Crystal & Space group & System & Functional & Remark & Result \\
\hline
HfTi3Cr2Si4 & Amm2 & - & r2SCAN meta-GGA & - & ΔE_f -0.6 eV per atom \\
La2NiPt3In2 & P3m1 & - & r2SCAN meta-GGA & - & worst-axis resistivity scaling figure of merit ρ_0 × λ 28.3 ×10⁻¹⁶ Ω m² \\
Rb2NaScBr6 & I4/m & - & r2SCAN+rVV10 & - & energy above hull (E_hull) 0.0 meV atom⁻¹; energy of cohesion 3.57 eV per atom; theoretical density 3.75 g/cm^3 \\
wurtzite beryllium selenide & P6_3mc & n-type carriers & HSE06 + SOC & - & S (300 K, doping 1e+18 cm⁻³) -537 μV/K; S (300 K, doping 1e+19 cm⁻³) -349 μV/K; S (300 K, doping 1e+20 cm⁻³) -202 μV/K; S (300 K, doping 1e+21 cm⁻³) -82 μV/K \\
Y2Pd3CuGa4 & P-4m2 & - & r2SCAN meta-GGA & - & density of states at the Fermi level 0.59 per eV per atom \\
C11H17CoNO7S2 & C2/c & - & HSE06 hybrid DFT & - & calculated bandgap 3.5 eV \\
β-In0.25Ga1.75O3/β-Al0.25In0.25Ga1.5O3 on β-In0.25Ga1.75O3(−201) & - & - & a dielectric-dependent hybrid + SOC & - & conduction band lineup (β-Al0.25In0.25Ga1.5O3 measured from β-In0.25Ga1.75O3) 0.145 eV; calculated band gap of β-In0.25Ga1.75O3 4.76 eV; calculated band gap of β-Al0.25In0.25Ga1.5O3 4.88 eV \\
Be2PbS3 & P-3m1 & - & DFT (PBEsol) & - & elastic stiffness c33 195.3 GPa; elastic stiffness c44 39.79 GPa; Poisson's ratio (Hill) 0.307; longitudinal sound velocity v_l (polycrystalline) 5.042 km s⁻¹; shear sound speed (polycrystalline) 2.660 km s⁻¹; Debye characteristic temperature from elastic data 352.3 K \\
MnCrSb2O8 & Cmmm & at 600 K & r2SCAN+U & - & median group speed of heat-carrying modes in the direction of best heat conduction 3.4 km s⁻¹; median heat-carrier lifetime in the most thermally conductive direction 3.0 ps \\
Sc2GeC & R3m & - & MACE-MPA-0 (machine-learned potential) & - & elastic stiffness c44 53.04 GPa; Poisson's ratio (Hill) 0.246; longitudinal sound velocity v_l (polycrystalline) 6.263 km s⁻¹; shear sound speed (polycrystalline) 3.633 km s⁻¹; Debye characteristic temperature from elastic data 470.1 K \\
FeCo5Ge3 & P6_3/mcm & - & r2SCAN meta-GGA & - & ΔE_f 0.0 eV per atom \\
Nb2Fe5GeB2 & P4/mbm & - & r2SCAN meta-GGA & - & Nb 4d projected DOS at the Fermi level (states/eV per Nb atom) 0.33; Fe 3d projected DOS at the Fermi level (states/eV per Fe atom) 0.60; Ge 4s projected DOS at the Fermi level (states/eV per Ge atom) 0.008; Ge 4p projected DOS at the Fermi level (states/eV per Ge atom) 0.050; B 2p projected DOS at the Fermi level (states/eV per B atom) 0.073 \\
Sc2SnSb & R-3m & - & r2SCAN meta-GGA & - & ΔE_f -0.8 eV per atom \\
CdSbAt & P21/m & - & r2SCAN + SOC & - & spin-orbit-induced spin splitting in the valence band 0.00 meV; spin-splitting coefficient α_VB 0.00 eV Å; magnitude of the conduction-band spin splitting 0.00 meV; conduction-band spin-splitting constant α 0.00 eV Å \\
Sr2Al3 & Fdd2 & - & r2SCAN meta-GGA & - & bulk elastic modulus 39 GPa \\
K2MgP2S6 & P2_1/c & - & r2SCAN+rVV10 & - & energy above hull (E_hull) 0.0 meV atom⁻¹; energy of cohesion 3.69 eV per atom; theoretical density 2.22 g/cm^3 \\
Sr2AuP & R-3m & - & r2SCAN + SOC & - & valence-band split-off energy 0.092 eV; spin-orbit-induced spin splitting in the valence band 0.00 meV; spin-splitting coefficient α_VB 0.00 eV Å; magnitude of the conduction-band spin splitting 0.00 meV; conduction-band spin-splitting constant α 0.00 eV Å \\
Rh3AgZn4 & P4/mmm & - & r2SCAN meta-GGA & - & plasma energy 5.39 eV; root-mean-square Fermi velocity 8.31 ×10⁵ m/s; λ × ρ_0 14.3 ×10⁻¹⁶ Ω m²; lowest free-carrier plasma energy 5.23 eV; maximum Drude plasma frequency 5.47 eV; ρλ product along the best axis 14.0 ×10⁻¹⁶ Ω m² \\
RhSi/BeTe(110) & - & - & r2SCAN with HSE06 band edges & this method failed a lab check: a barrier's change between two contacts on one III–V crystal; this method failed a lab check: a barrier's change between two nitrides or other such compounds on Si or Ge & n-type barrier height 1.85 eV; p-type barrier height 0.56 eV \\
BaZnWF7 & P2_1/c & - & r2SCAN+U & - & total magnetic moment per atom 0.0 Bohr magnetons per atom \\
TiCo4Ga & F-43m & - & r2SCAN meta-GGA & - & Ti 3d projected DOS at the Fermi level (states/eV per Ti atom) 1.22; Co 3d projected DOS at the Fermi level (states/eV per Co atom) 1.36; Ga 4s projected DOS at the Fermi level (states/eV per Ga atom) 0.033; Ga 4p projected DOS at the Fermi level (states/eV per Ga atom) 0.84 \\
Pr2Co2I & P63/mmc & (10-10) surface, ending in half a plane of Pr over Co2I & r2SCAN+rVV10 & - & vacuum work function 2.6 eV \\
MoSi2/CdTe(110) & - & - & r2SCAN with HSE06 band edges & this method failed a lab check: a barrier's change between two contacts on one III–V crystal; this method failed a lab check: a barrier's change between two nitrides or other such compounds on Si or Ge & n-type barrier height 0.31 eV; p-type barrier height 0.93 eV \\
Mg2Hf2Sc & I4/mmm & - & PET-OMat-S (machine-learned potential) & - & lowest optical phonon frequency at Γ (imaginary shown as negative) 65.57 1/cm \\